r2SCAN gives NaLi2AsO4 (space group Pmn21) (at 300 K) a frequency below which heat is carried in 100 nm grains (50%) of 83 cm-1 and a frequency below which heat is carried in 100 nm grains (90%) of 269 cm-1.
r2SCAN+U predicts that Cr4OF11 (space group C2, #5) (calculated at 300 K) has a frequency below which heat is carried in 100 nm grains (50%) of 100 cm-1 and a frequency below which heat is carried in 100 nm grains (90%) of 229 cm-1.
r2SCAN gives lithium dysprosium tetraphosphate (LiDyP4O12) (space group C2/c, #15) (calculated at 600 K) a frequency below which heat is carried in 100 nm grains (50%) of 62 cm-1 and a frequency below which heat is carried in 100 nm grains (90%) of 702 cm-1.
r2SCAN+rVV10 predicts that Nb2PdSe2S4 (space group C2/m) (at 600 K) has a frequency below which heat is carried in 100 nm grains (50%) of 70 cm-1 and a frequency below which heat is carried in 100 nm grains (90%) of 169 cm-1.